Calculated properties

## W3TaS7Te (P3m1)
HSE06+D3(BJ) results
cell volume: 213.8 Å³
number of atoms in the cell: 12

## InOsMoLi (F-43m)
WC results
conventional cell volume: 243.6 Å³
number of formula units Z: 4

## ZnCdPt2 (P4/mmm)
PET-OMAD-S (machine-learned potential) results
volume of the unit cell: 61.14 Å³
number of formula units Z: 1

## Ba2NBr (R-3m)
r2SCAN+rVV10 results
unit cell volume (hexagonal axes): 345.4 Å³
number of formula units Z: 3

## Mo2Nb3WC3 (P3m1)
DFT-PBE results
unit cell volume: 120.1 Å³
number of formula units Z: 1
volume per atom: 13.34 Å³

## fcc Th
PET-OMat-S (machine-learned potential) results
volume of the unit cell (4 atoms): 127.1 Å³
volume per atom: 31.77 Å³

## paraelectric NbLiO3 (R-3c)
MACE-MPA-0 (machine-learned potential) results
unit cell volume (hexagonal axes, Z = 6): 334.9 Å³

## NiYbGe (Pnma)
DFT-r2SCAN results
volume of the unit cell (12 atoms): 206.0 Å³

## ScGeSi (Cmcm)
DFT-r2SCAN results
unit-cell volume: 212.2 Å³
number of formula units Z: 4
volume per atom: 17.68 Å³

## Sn4SrSe2S3 (Immm)
vdW-DF2 results
unit cell volume (Z = 2): 589.9 Å³

## ordered RaSrSi0.5Ge0.5 (P-4m2)
PET-MAD-S 1.6 (machine-learned potential) results
cell volume V (6 atoms): 248.6 Å³

## Zr3ZnGa3Ge2 (P-62m)
MACE-MPA-0 (machine-learned potential) results
unit cell volume (Z = 1): 159.5 Å³

## CrNaLi2F6 (Fm-3m)
MACE-MPA-0 (machine-learned potential) results
cell volume V: 564.7 Å³
number of formula units Z: 4
volume per atom: 14.12 Å³

## NbBa2TlO6 (Fm-3m)
DFT-HSE06 results
conventional cell volume: 592.4 Å³
number of atoms in the cell: 40
volume per atom: 14.81 Å³

## CsNO2 (Amm2)
r2SCANh results
volume of the unit cell (8 atoms): 163.4 Å³

## Al3GaAs4 (P-43m)
DFT-r2SCAN results
volume of the conventional unit cell: 182.9 Å³
number of formula units Z: 1